[DFT (r2SCAN)] (100)-oriented Ba4GaO surface [P21/m, #11]: surface formation energy = 0.34 J/m2
[DFT (r2SCAN)] (201)-oriented DyRhSi surface [Pnma, #62]: surface formation energy = 1.55 J/m2
[rev-vdW-DF2] Mg3IrCu2 [P-3m1], (10-10) surface, 3.8 Å film (remark: doubtful: it includes the strain energy of another functional's geometry): surface formation energy = 1.21 J/m2
[DFT (LDA)] (100)-oriented K2SnBr4 surface [C2/m, #12], 12.4 Å slab (remark: doubtful: it includes the strain energy of another functional's geometry): surface formation energy = 0.22 J/m2
[DFT (r2SCAN)] (210)-oriented ZnBeGe2N4 surface [Pc, #7]: surface formation energy = 1.92 J/m2
[r2SCAN+rVV10] (010)-oriented Ga4SbP3 surface [Amm2, #38]: surface formation energy = 0.97 J/m2
[DFT-PBEsol] Sc2AgGa2 [P4/mbm], (100) surface, 6.7 Å film: surface formation energy = 1.64 J/m2
[r2SCAN+rVV10] (10-1)-oriented Ba3Bi2NbO9 surface [C2/m, #12]: surface formation energy = 0.93 J/m2
[DFT (r2SCAN)] (10-14)-oriented ThNiCu2 surface [R-3m, #166], spin-unpolarized: surface formation energy = 1.51 J/m2
[DFT (r2SCAN)] (101)-oriented BaCaPb surface [P4/nmm, #129], 8.9 Å slab: surface formation energy = 0.81 J/m2
[DFT (r2SCAN)] Mn7(PO4)6 [P-1], (001) surface: surface formation energy = 0.49 J/m2
[r2SCAN+rVV10] (001)-oriented Ta2MoTe2 surface [I4/mmm, #139]: surface formation energy = 0.25 J/m2